Simulation summary

Calculations on Y2Zn17 (#166) with r²SCAN yield a nearest neighbours (Zn–Zn) of 2.52 Å and a nearest neighbours (Y–Zn) of 3.06 Å. With r²SCAN+rVV10, we obtain for C6H13Cl2NO (#2) a bulk over shear modulus of 2.13, a longitudinal sound speed of 3.81 km/s, a transverse sound speed of 2.05 km/s, a mean sound speed of 2.29 km/s, a Debye temperature of 325 K and a minimum lattice thermal conductivity of 1.0 W/(m K). Calculations on Mg3HfNi8 (#160) with r²SCAN yield a density of 7.73 g/cm³, an energy above competing phases of 4 meV/atom, a cohesive energy of 4.33 eV/atom and a states at Fermi level of 0.76 per eV per atom. With r²SCAN with HSE06 band edges, we obtain for substitutional P on the Si site in La3AgSiSe7 (#173) (under the most favorable growth conditions for the defect) a formation energy with Fermi level at valence band top (charge +1) of -0.91 eV. With HSE06, we obtain for KInO2 (#194) (in the KRhO2 lattice) a calculated band gap of 4.57 eV. With r²SCAN, we obtain for CaCuMg14O16 (#47) (T/K = 600) a cubic forces at classical thermal displacements percent of harmonic of 18 and a four phonon percent of heat carrying phonons scattering of 9. With r²SCAN+rVV10 with HSE06 band edges, we obtain for substitutional P on the Si site in chalcopyrite CdSiSb2 (under the most favorable growth conditions for the defect) (remark: further charges may be stable) a formation energy with Fermi level in mid gap of 1.28 eV. With r²SCAN+rVV10, we obtain for a (0 0 1)-oriented surface of CuHgSCl (#51) (outermost layer Cl, subsurface Cu2Hg) a surface energy of 0.36 J/m2.